Task: estimate the r2SCAN result for the Pr-Fe-Co compound PrFeCo₄ (space group P6̄m2, No. 187).
Answer: unit cell volume 88.14 Å³ and number of atoms in the cell 6

Q: What does r2SCAN+rVV10 give for the silver cadmium aluminum selenide AgCd₂AlSe₄ (space group I4̄2m, No. 121)?
A: The unit cell volume is 420.6 Å³ and the number of atoms in the cell is 16.

Task: estimate the LDA result for the zirconium antimonide Zr₃Sb₂ (space group R3̄m, No. 166).
Answer: cell volume V (hexagonal axes, Z = 6) 706.3 Å³

Q: What does PBEsol give for the hafnium copper silicide HfCu₂Si₂ (space group I4/mmm, No. 139)?
A: The unit cell volume is 138.7 Å³, the number of atoms in the cell is 10 and the volume per atom is 13.87 Å³.

Task: estimate the SevenNet-0 (machine-learned potential) result for MoAg2 (space group Immm).
Answer: unit-cell volume (Z = 2) 100.6 Å³

Task: estimate the GFN1-xTB (tight binding) result for SnGe4 (space group C2/m).
Answer: cell volume V 513.6 Å³ and number of formula units Z 4

Q: What does PBEsol give for the Co-Pd-Ni compound Co₂PdNi (space group P6̄m2, No. 187)?
A: The unit cell volume is 93.09 Å³, the number of formula units Z is 2 and the volume per atom is 11.64 Å³.

Task: estimate the PBEsol result for Ag₂ZnSiS₂Se₂ (space group Fmm2, No. 42).
Answer: conventional cell volume 697.0 Å³, number of atoms in the cell 32 and volume per atom 21.78 Å³

Task: estimate the r2SCAN result for the Sc-Hf-Pd compound ScHf₂Pd₂ (space group P4/mbm, No. 127).
Answer: volume of the unit cell 194.1 Å³ and number of atoms in the cell 10

Q: What does r2SCAN give for the Mo-Cu compound MoCu₃ (space group Pbcm, No. 57)?
A: The unit cell volume is 1011 Å³ and the number of atoms in the cell is 80.

Q: What does r2SCAN give for InTaF6 (space group R-3m)?
A: The volume of the unit cell (hexagonal axes) is 406.1 Å³ and the number of atoms in the cell is 24.

Q: What does PET-MAD-S 1.6 (machine-learned potential) give for yttrium selenide fluoride (space group C2/m, No. 12)?
A: The unit-cell volume is 254.4 Å³ and the number of formula units Z is 4.

Q: What does PBEsol give for 4H-Ge (space group P63/mmc)?
A: The conventional cell volume (8 atoms) is 182.5 Å³.

Q: What does PBEsol give for the Y-Sc-Cu compound YSc₃Cu₄ (space group Im3̄m, No. 229)?
A: The cell volume V is 278.7 Å³ and the number of formula units Z is 2.

Q: What does PBE+D3(BJ) give for phosphorus(III) oxide (space group Pccn, No. 56)?
A: The volume of the unit cell is 285.5 Å³ and the number of atoms in the cell is 20.

Task: estimate the PBE result for Cu₂ZnSiO₄ (space group P3̄m1, No. 164).
Answer: unit cell volume (Z = 1) 89.04 Å³

Task: estimate the optPBE-vdW result for ZnAlAsO (space group Pca2₁, No. 29).
Answer: unit cell volume (16 atoms) 276.4 Å³

Q: What does PBEsol give for delafossite LaCuO₂?
A: The conventional cell volume (hexagonal axes) is 212.2 Å³, the number of atoms in the cell is 12 and the volume per atom is 17.68 Å³.

Task: estimate the r2SCAN+D3(BJ)-ATM result for germylpotassium (space group P2₁/m, No. 11).
Answer: cell volume V 162.3 Å³, number of atoms in the cell 10 and volume per atom 16.23 Å³

Q: What does SCAN give for vacancy-ordered double perovskite cesium hexabromozirconate (space group Fm3̄m, No. 225)?
A: The cell volume (Z = 4) is 1300 Å³ and the volume per atom is 36.11 Å³.

Task: estimate the PBE result for the Tm-Dy-Fe compound TmDyFe₆ (space group P6₃/mmc, No. 194).
Answer: unit cell volume 248.0 Å³ and number of atoms in the cell 16

Task: estimate the SevenNet-0 (machine-learned potential) result for PbZrO3 (space group P4mm).
Answer: conventional cell volume (5 atoms) 76.14 Å³

Task: estimate the PET-OMAD-S (machine-learned potential) result for the scandium indium aluminum arsenide ScInAl₂As₄ (space group P3m1, No. 156).
Answer: cell volume 405.6 Å³ and number of atoms in the cell 16

Q: What does r2SCAN give for Lu₄N₂S₂Se (space group C2/m, No. 12)?
A: The cell volume V (Z = 2) is 365.6 Å³.